Formula & Space group & Method & Theoretical band-gap energy [eV] \\
\hline
NiPd₂Te₂ & P2₁/m & r²SCAN & 0.00 \\
Ba2AuAs & Fm-3m & HSE & 0.94 \\